Computed values

TlBiSe2 (I4/mcm) by GGA-PBEsol → volume 28.5 Å³ per atom